DFT results

MnFe2Si [Fm-3m], +1.5% uniaxial strain along [001]
functional: MS0
D(E) averaged from about 0.2 eV below to about 0.2 eV above E$_F$: 0.358 states/eV per atom
mean Fermi speed: 2.153 10⁵ m/s
spin polarization around the Fermi energy: 99.99 %
highest spin magnetic moment among all atomic sites: 2.449 μB
energy relative to the unstrained structure: -22.96 meV atom⁻¹
uniaxial normal stress (compression negative): -7.516 GPa

VCrFe [P4/nmm]
functional: WC
D(E) averaged from about 0.2 eV below to about 0.2 eV above E$_F$: 0.677 states/eV per atom
spin polarization around the Fermi energy: -0.40 %
highest spin magnetic moment among all atomic sites: 1.760 μB

(0 0 1) ZrCuSi surface [Pnma], 7.2 Å film
functional: DFT (r2SCAN)
D(E) averaged from about 0.2 eV below to about 0.2 eV above E$_F$: 0.738 states/eV per atom

Sc4AgGa2In [R-3m]
functional: DFT (PBEsol)
D(E) averaged from about 0.2 eV below to about 0.2 eV above E$_F$: 0.835 states/eV per atom